Within r²SCAN, intermetallic V5Ru2Pt3 (C2/m) is found to have a unit cell volume of 552.4 Å³, a number of atoms in the cell of 40 and a volume per atom of 13.81 Å³. intermetallic MgZn5 (R32) was studied in DFT-LDA, where its unit cell volume (hexagonal axes) equals 263.2 Å³, its number of atoms in the cell equals 18 and its volume per atom equals 14.62 Å³. potassium vanadium oxide (K3V3O8) (P-3m1) was studied in r2SCAN+rVV10, where its unit cell volume (14 atoms) equals 198.2 Å³. Within r²SCAN, Ag2CdSSe3Sn (Amm2) is found to have a unit cell volume of 872.6 Å³, a number of atoms in the cell of 32 and a volume per atom of 27.27 Å³. Within GGA-PBE, barium gallium chloride (BaGaCl5) (P4/nbm) is found to have a unit cell volume (14 atoms) of 458.1 Å³. Within r²SCAN, yttrium molybdenum nitride (YMo2N5) (Pnma) is found to have a unit cell volume (32 atoms) of 449.9 Å³. Within GGA-PBEsol, C2NZr3 (C2/m) is found to have a unit cell volume (Z = 2) of 149.6 Å³. Within r2SCAN+U, copper nickel hafnium oxide (CuNiHfO4) (P4_122) is found to have a unit cell volume (Z = 4) of 317.5 Å³.